compound & space group & functional & n(0) & high-frequency dielectric constant & n(589 nm) & static electronic birefringence & birefringence at 589 nm & Abbe's number & experiment \\
\hline
KCa$_2$(HPO$_4$)(H$_2$PO$_4$)$_3$·2H$_2$O & P1, triclinic & r2SCAN shifted to the HSE06 gap & 1.54 & 2.37 & 1.55 & 0.027 & 0.028 & 84 & H7KCa2(PO4)4(H2O)2 (phase not stated): refractive index = 1.53 (at 589 nm, middle principal value) \\